DFT results

HSE06 gives manganese sulfide (I-4m2, tetragonal) a cell volume (4 atoms) of 88.96 Å³ and a volume per atom of 22.24 Å³.